Simulation summary

Task: estimate the r2SCAN with HSE06 band edges result for a Sn_In center in trigonal Bi2In4S9 (P-3c1) (defect at 4d (1/3, 2/3, 0.02), optimal synthesis conditions for its formation).
Answer: formation energy with Fermi level at valence band top (charge +1) -0.93 eV and formation energy with Fermi level at valence band top (charge -1) 1.89 eV

Task: estimate the r2SCAN with HSE06 band edges result for a N_O center in Gd2S3-type Y2O3 (Wyckoff position 4c at (0.13, 0.25, 0.78), growth conditions giving the defect its lowest formation energy).
Answer: formation energy with Fermi level at valence band top (charge +3) -1.98 eV, formation energy with Fermi level at valence band top (charge +2) -1.26 eV, formation energy with Fermi level at valence band top (charge 0) 1.87 eV and formation energy with Fermi level at valence band top (charge -1) 3.92 eV

Task: estimate the r2SCAN with HSE06 band edges result for a Co_Li center in cation-ordered rock-salt Li3NbO4 (in the growth environment that most promotes this defect) (remark: further charges may be stable).
Answer: formation energy with Fermi level at valence band top (charge +4) -6.53 eV, formation energy with Fermi level at valence band top (charge +3) -6.25 eV, formation energy with Fermi level at valence band top (charge +2) -5.15 eV, formation energy with Fermi level at valence band top (charge +1) -2.86 eV and formation energy with Fermi level at valence band top (charge 0) 0.75 eV

Task: estimate the r2SCAN+rVV10 with HSE06 band edges result for an O_i center in tetragonal PrOBr (P4/nmm) (in the growth environment that most promotes this defect) (remark: further charges may be stable).
Answer: formation energy with Fermi level at valence band top (charge +2) 1.79 eV, formation energy with Fermi level at valence band top (charge +1) 2.03 eV, formation energy with Fermi level at valence band top (charge 0) 2.21 eV, formation energy with Fermi level at valence band top (charge -1) 5.07 eV and formation energy with Fermi level at valence band top (charge -2) 8.38 eV

Q: What does r2SCAN+rVV10 with HSE06 band edges give for a V_Te center in monoclinic ordered Cd0.5Zn0.5Te (Cm) (2a position (0.44, 0, 0.79), optimal growth conditions for forming this defect)?
A: The formation energy with Fermi level at valence band top (charge +2) is 0.46 eV, the formation energy with Fermi level at valence band top (charge +1) is 1.34 eV, the formation energy with Fermi level at valence band top (charge 0) is 1.47 eV, the formation energy with Fermi level at valence band top (charge -1) is 3.10 eV and the formation energy with Fermi level at valence band top (charge -2) is 4.46 eV.

Q: What does r2SCAN with HSE06 band edges give for a V_Ca center in orthorhombic Ca4(CN2)N2 (Pnma) (Wyckoff position 4c at (0.38, 0.25, 0.88), growth conditions giving the defect its lowest formation energy)?
A: The formation energy with Fermi level at valence band top (charge +1) is 2.31 eV, the formation energy with Fermi level at valence band top (charge -1) is 4.32 eV and the formation energy with Fermi level at valence band top (charge -2) is 5.63 eV.

Task: estimate the r2SCAN with HSE06 band edges result for a F_O center in cubic Ba2ZrTiO6 (Fm-3m) (in the growth environment that most promotes this defect) (remark: further charges may be stable).
Answer: formation energy with Fermi level at valence band top (charge +1) -3.32 eV

Q: What does r2SCAN with HSE06 band edges give for a Fe_Sn center in orthorhombic ZnSn2O5 (Cmcm) (in the growth environment that most promotes this defect) (remark: further charges may be stable)?
A: The formation energy with Fermi level at valence band top (charge +1) is 0.00 eV, the formation energy with Fermi level at valence band top (charge 0) is 0.92 eV and the formation energy with Fermi level at valence band top (charge -1) is 2.56 eV.

Task: estimate the r2SCAN+rVV10 with HSE06 band edges result for a V_H center in monoclinic Cu(C4H4N2)(SCN) (P21) (2a site (0.38, 0.57, 0.39), in equilibrium with the host's decomposition products).
Answer: formation energy with Fermi level at valence band top (charge 0) 2.18 eV and formation energy with Fermi level at valence band top (charge -1) 3.82 eV

Task: estimate the r2SCAN with HSE06 band edges result for O vacancy in MgP2O6 (C2/c) (site 8f at 0.03 0.38 0.4, in the growth that favours it most) (remark: further charges may be stable).
Answer: formation energy with Fermi level at valence band top (charge +2) -2.35 eV, formation energy with Fermi level at valence band top (charge +1) -1.02 eV and formation energy with Fermi level at valence band top (charge 0) 1.01 eV

Task: estimate the r2SCAN with HSE06 band edges result for a V_Rb center in triclinic RbZn2(HPO4)(PO4) (P-1) (in the growth environment that most promotes this defect) (remark: further charges may be stable).
Answer: formation energy with Fermi level at valence band top (charge 0) 1.68 eV and formation energy with Fermi level at valence band top (charge -1) 3.31 eV

Q: What does r2SCAN with HSE06 band edges give for Si on Al's site in GaAl3O6 (R-3) (site 6c at 0 0 0.32, in the growth that favours it most)?
A: The formation energy with Fermi level at valence band top (charge +1) is -2.73 eV and the formation energy with Fermi level at valence band top (charge -1) is 10.12 eV.